Simulation summary

- La5InSi2 in I4/mcm: r2SCAN meta-GGA silicon electric field gradient (V_zz) 2.96 ×10²¹ V/m², Si-site field-gradient asymmetry parameter 0.13
- tetragonal WO3 (001)/monoclinic HfZrO4 (001) [ferroelectric hafnia (100)] junction: r2SCAN+rVV10 work of separation 0.685 J/m², minimum atom–atom distance between film and substrate 2.38 Å, interface dipole potential step ΔV -1.23 eV